DFT results

CuLa<sub>2</sub>Ni<sub>4</sub>Sb<sub>3</sub> [#115] by r2SCAN -> real part of the dielectric function at 633 nm 1.6, imaginary dielectric function ε<sub>2</sub>(633 nm) 14
Au<sub>3</sub>SrZn<sub>2</sub> [#191] by r2SCAN -> real part of the dielectric function at 633 nm -16, imaginary dielectric function ε<sub>2</sub>(633 nm) 7.0
B<sub>2</sub>Cr<sub>2</sub>Fe [#71] by r2SCAN -> real part of the dielectric function at 633 nm 6.1, imaginary dielectric function ε<sub>2</sub>(633 nm) 27
Ca2CuZn3Al4 [P-4m2] by r2SCAN -> real part of the dielectric function at 633 nm -2.1, imaginary dielectric function ε<sub>2</sub>(633 nm) 15
BaGa<sub>2</sub>Mg<sub>9</sub> [#141] by r2SCAN -> real part of the dielectric function at 633 nm -19, imaginary dielectric function ε<sub>2</sub>(633 nm) 25
AlRu<sub>2</sub>Sn [#123] by r2SCAN -> real part of the dielectric function at 633 nm 9.1, imaginary dielectric function ε<sub>2</sub>(633 nm) 11
BiPdRh [#129] by r2SCAN -> real part of the dielectric function at 633 nm -7.6, imaginary dielectric function ε<sub>2</sub>(633 nm) 24
CrMn6Ge6 [P6/mmm] by r2SCAN -> real part of the dielectric function at 633 nm 7.1, imaginary dielectric function ε<sub>2</sub>(633 nm) 24
Ba2Pd6AlSn [C2/m] by r2SCAN -> real part of the dielectric function at 633 nm 2.6, imaginary dielectric function ε<sub>2</sub>(633 nm) 19
La<sub>2</sub>MgNi<sub>2</sub> [#127] by r2SCAN -> real part of the dielectric function at 633 nm -5.2, imaginary dielectric function ε<sub>2</sub>(633 nm) 18
Ba<sub>2</sub>Ga<sub>3</sub>Ni<sub>2</sub> [#12] by r2SCAN -> real part of the dielectric function at 633 nm -0.13, imaginary dielectric function ε<sub>2</sub>(633 nm) 16
Ca2IrGa12 [P4/mmm] by r2SCAN -> real part of the dielectric function at 633 nm 2.8, imaginary dielectric function ε<sub>2</sub>(633 nm) 26